Computed values

GFN1-xTB (tight binding) predicts that Nb8Al (#69) has a volume of the conventional unit cell (36 atoms) of 631.4 Å³ and a volume per atom of 17.54 Å³.
DFT-r2SCAN predicts that Mn2Ni3Cu3 (#155) has a volume of the conventional unit cell (hexagonal axes, 24 atoms) of 288.5 Å³.
r²SCAN+U predicts that Li4Fe3CrO8 (#115) has a volume of the conventional unit cell (16 atoms) of 141.6 Å³.
PBE+U gives Co4Ga2O7 (#194) a volume of the conventional unit cell (26 atoms) of 302.6 Å³.